First-principles data

Compound & Symmetry & Functional & Remark & Magnetic moment [μB per formula unit] \\
\hline
BaZrNbSe5 & C2/m, No. 12 & DFT (r2SCAN) & the magnetic order is undecided & 1.00 \\
GeSe & Pnma, No. 62 & DFT (LDA) & - & 0.00 \\
Rb2Zn3S4 & Ibam, No. 72 & DFT (r2SCAN) & - & 0.00 \\
Cr2S2BrCl & Pmm2, No. 25 & r2SCAN+rVV10 & - & 6.0 \\
Tl3Bi3USe8 & R-3m, No. 166 & r2SCAN+rVV10 & - & 0.00 \\
NaLuW2O8 & C2/c, No. 15 & DFT (PBEsol) & - & 0.00 \\
Ni2AsSe2 & P63/mmc, No. 194 & r2SCAN+rVV10 & - & 0.00 \\
SrMo6S8 & R-3 & DFT (r2SCAN) & the magnetic order is undecided & 1.77 \\
Fe3NiC & Pm-3m, No. 221 & DFT (LDA) & another spin order may be lower & 5.79 \\
YAcSe3 & Cmcm & r2SCAN+rVV10 & - & 0.00 \\
Mo2VO6 & P42/mnm, No. 136 & hybrid DFT (HSE06) & other calculations of this phase find no net moment & 0.99 \\
SrMnPtAs2 & F222, No. 22 & DFT (PBEsol) & - & 0.00 \\
BaNp2N4 & Fd-3m, No. 227 & DFT (r2SCAN) & - & 4.00 \\
Ti6Fe7Al16 & Fm-3m, No. 225 & DFT (r2SCAN) & - & 3.35 \\
WAl4 & Cm & r2SCAN+rVV10 & - & 0.00 \\
Ga4SnSb2Te & P-42m, No. 111 & HSE06+D3 & - & 0.00 \\
Ca2RuIrO6 & C2/m, No. 12 & DFT (r2SCAN) & - & 0.00 \\
LiSn2N3 & Cmc21, No. 36 & hybrid DFT (HSE06) & - & 0.00 \\
LiUI6 & P-31m, No. 162 & r2SCAN+rVV10 & - & 0.00 \\
Cu16Sb2Si7Se23 & P1, No. 1 & r2SCANh & - & 0.00 \\
MnFePt2Ni4 & Pmm2, No. 25 & DFT (PBEsol) & another spin order may be lower & 9.66 \\
inverse Heusler Fe2CoSi & F-43m, No. 216 & DFT (PBEsol) & - & 4.9 \\
Cu24P8OSe16S15 & P1, No. 1 & r2SCANh & - & 0.00 \\
FrCuNpTe3 & Cmcm, No. 63 & r2SCAN+rVV10 & the magnetic order is undecided & 0.00 \\
Ta2CrFe3 & R-3m, No. 166 & DFT (r2SCAN) & other calculations of this phase find no net moment & 7.39 \\
Ag2VF6 & P-1, No. 2 & r2SCAN+U & - & 1.00 \\
tetragonal La2CoO4 & I4/mmm & DFT (r2SCAN) & other calculations of this phase find no net moment & 2.55 \\
Sr4CaSi2Sb & I4/mcm, No. 140 & DFT (r2SCAN) & the magnetic order is undecided & 0.99 \\
LaSbTe & P4/nmm & DFT (r2SCAN) & - & 0.00 \\
FeW3B4 & Pc & DFT (r2SCAN) & another spin order may be lower & 2.54 \\
IrTeCl & P2/m, No. 10 & r2SCAN+rVV10 & - & 0.00 \\
CaHgMo2O8 & I-4, No. 82 & DFT (r2SCAN) & - & 0.00 \\